Simulation summary

DFT-r2SCAN predicts that Y4MgAl12 in Im-3m has an absorptive part of the interband relative permittivity at 3 eV of 15 and an absorptive part of the interband relative permittivity at 5 eV of 6.7.